Simulation summary

Formula  Space group  Case  Functional  Bulk modulus [GPa]  experiment
monoclinic NaSbS2  C2/c  -  r2SCAN+rVV10  30  -
Bi2Te2O5(TeO3)2  P21/c  -  r²SCAN  41  -
LiDyP4O12 (lithium dysprosium tetraphosphate)  C2/c, #15  -  r²SCAN  61  -
PTeZr2  R3m, #160  -  r²SCAN  108  -
L12 FeNi3  -  -  OFR2  229  -
Ni3Y4Zn  Pmm2, #25  -  r²SCAN  75  -
V4MoFe3  Pmmm  -  r²SCAN  135  -
Mg2Se4TeZn3  Imm2, #44  -  SevenNet-0 (machine-learned potential)  48  -
TiMn12  P-4m2  -  r²SCAN  67  -
C2Hf2NZr  I4mm, #107  -  PBEsol  257  -
In2Rb4S5  P-1, #2  -  r²SCAN  19  -
colquiriite-type CaF6GaLi  -  -  r²SCAN  71  -
Ca5Rh2Zn5  C2/m  -  r²SCAN  43  -
AuInI4  I-4  -  r2SCAN+rVV10  14  -
Ag  Fm-3m  -  r²SCAN  104  bulk modulus = 100 GPa (approximate value)
GaLaNi  P21/c, #14  -  r²SCAN  65  -
In4S3Se3  I41md, #109  -  r2SCAN+rVV10  52  -
perovskite KMgF3  Pm-3m  -  BLYP  65  bulk modulus = 75.6 GPa (perovskite, single crystal, 298 K, adiabatic, ultrasonic pulse)
Ca2PdCuAl4  Amm2  -  r²SCAN  60  -
Co4CuFeSe8  F-43m, #216  -  r²SCAN  95  -
Al4CaS7  Pmn21, #31  -  r²SCAN  22  -
Ge3La4Li4Si  C2, #5  in the La4Zn4SiGe3 lattice  r²SCAN  59  -
Ag3Ca4Pt  Pm, #6  -  r²SCAN  45  -
C5Ca2Co5LuY2  Pmmm, #47  -  r²SCAN  113  -
AlGeHPr  P4/nmm, #129  -  r²SCAN  77  -
clinopyroxene CaFeO6Si2  -  -  r2SCAN+U  117  bulk modulus = 120 GPa (hedenbergite)
GaLaPd4  Cmmm, #65  -  r²SCAN  133  -
LaOI (lanthanum oxyiodide)  P4/nmm, #129  -  r2SCAN+rVV10  32  -
Ge4Nb3Sc2  Pnma, #62  -  r²SCAN  145  -
Bi2ZnO6  P42/mnm  -  r²SCAN  148  -
Y3Zn3Zr2  Immm, #71  -  r²SCAN  73  -
AuCuMg2Sc2Zn2  P-4m2, #115  -  r²SCAN  85  -